Task: estimate the r²SCAN result for hexagonal Y₃Mg₃Pd₂Zn in P6̄2m.
Answer: interband ε2 (0.5 eV) 83, interband ε2 (0.75 eV) 56, interband ε2 (1 eV) 35, interband ε2 (1.25 eV) 25, interband ε2 (1.5 eV) 20 and interband ε2 (2 eV) 17

Q: What does r²SCAN give for tetragonal MgHf₂Rh₃ in P4/mmm?
A: The states at the Fermi level is 0.47 per eV per atom.